Simulation summary

- CoNiAl5 in Cm, monoclinic: PBEsol+DMFT linear specific heat coefficient γ 10.689 mJ/(mol K²)
- W2Ru2CoPdSi6 in Fmm2, orthorhombic: PBEsol+DMFT linear specific heat coefficient γ 12.76 mJ/(mol K²)
- Ti2AlO in P63/mmc: PBEsol+DMFT linear specific heat coefficient γ 7.104 mJ/(mol K²)
- Zr4Ni in I4/mmm, tetragonal: PBEsol+DMFT linear specific heat coefficient γ 14.105 mJ/(mol K²)
- ruthenium sesquisilicide (Ru2Si3) in I4/mmm, tetragonal: PBEsol+DMFT linear specific heat coefficient γ 19.520 mJ/(mol K²)
- Ta3Ru in P4/mmm, tetragonal: PBEsol+DMFT linear specific heat coefficient γ 3.732 mJ/(mol K²)
- TaTiW6 in Cmmm, orthorhombic: PBEsol+DMFT linear specific heat coefficient γ 11.008 mJ/(mol K²)
- Zr2TiCo6Ge3 in Immm, orthorhombic: PBEsol+DMFT linear specific heat coefficient γ 81.58 mJ/(mol K²)
- LaIr3Ni2 in P6/mmm, hexagonal: PBEsol+DMFT linear specific heat coefficient γ 14.172 mJ/(mol K²)
- 1T-NbTe2 in P-3m1: PBEsol+DMFT linear specific heat coefficient γ 5.535 mJ/(mol K²); vs observed: NbTe2 (C2/m): Sommerfeld coefficient 3 mJ/(mol K²)
- HfIrCoZn in F-43m, cubic: PBEsol+DMFT linear specific heat coefficient γ 1.716 mJ/(mol K²)
- Y4Co3Zn in Pmm2, orthorhombic, +1% biaxial strain in (010), no Poisson relaxation: PBEsol+DMFT linear specific heat coefficient γ 39.088 mJ/(mol K²)
- Ru2NiAl in Fm-3m, cubic: PBEsol+DMFT linear specific heat coefficient γ 15.988 mJ/(mol K²)
- AuNi2Zn in I-4m2: PBEsol+DMFT linear specific heat coefficient γ 14.248 mJ/(mol K²)
- Ti2CuAl3 in P63/mmc, hexagonal, (10-10) face, 4.4-Å-thick slab: PBEsol+DMFT linear specific heat coefficient γ 29.118 mJ/(mol K²)
- Ti2FeCo2 in Immm, orthorhombic, -1% [001] uniaxial strain: PBEsol+DMFT linear specific heat coefficient γ 34.405 mJ/(mol K²)
- Ti2CoIr3 in R-3m: PBEsol+DMFT linear specific heat coefficient γ 23.844 mJ/(mol K²)
- Y2Hf2Rh3 in R-3m, rhombohedral: PBEsol+DMFT linear specific heat coefficient γ 10.815 mJ/(mol K²)
- hcp Rh in P63/mmc: PBEsol+DMFT linear specific heat coefficient γ 4.748 mJ/(mol K²); vs observed: Rh (Fm-3m): Sommerfeld coefficient 4.9 mJ/(mol K²) (from 1.2 to 2.0 K data)
- Fe4Co3PdB4 in Amm2, orthorhombic: PBEsol+DMFT linear specific heat coefficient γ 153.4 mJ/(mol K²)
- TaCo6Cu in P4/mmm, tetragonal: PBEsol+DMFT linear specific heat coefficient γ 77.912 mJ/(mol K²)
- cobalt monosilicide (CoSi) in Pnma, orthorhombic: PBEsol+DMFT linear specific heat coefficient γ 4.624 mJ/(mol K²); vs observed: CoSi (P213): Sommerfeld coefficient 1.3 mJ/(mol K²)
- Y2Co3Rh in R-3m, rhombohedral: PBEsol+DMFT (remark: not the ground state) linear specific heat coefficient γ 22.890 mJ/(mol K²)
- HfCo2Ga in Fm-3m, -1% uniaxial strain along [111]: PBEsol+DMFT linear specific heat coefficient γ 24.964 mJ/(mol K²)
- NiPt3Au4 in R-3m: PBEsol+DMFT linear specific heat coefficient γ 16.584 mJ/(mol K²)
- B2 CoGa in Pm-3m: PBEsol+DMFT linear specific heat coefficient γ 3.716 mJ/(mol K²)
- HfCrN in P4/nmm, tetragonal, under uniaxial strain of +2% in the [001] direction, other dimensions fixed: PBEsol+DMFT linear specific heat coefficient γ 4.836 mJ/(mol K²)
- RuPt2 in I4/mmm: PBEsol+DMFT linear specific heat coefficient γ 11.307 mJ/(mol K²)
- FeCo5 in Cmmm: PBEsol+DMFT linear specific heat coefficient γ 75.60 mJ/(mol K²)
- Y2NiGa in P4/mmm: PBEsol+DMFT linear specific heat coefficient γ 6.880 mJ/(mol K²)
- HfTiNi2Si2 in Amm2, orthorhombic: PBEsol+DMFT linear specific heat coefficient γ 8.898 mJ/(mol K²)
- WVS3Se in P3m1, +1% biaxial strain in the (0001) plane: PBEsol+DMFT linear specific heat coefficient γ 13.020 mJ/(mol K²)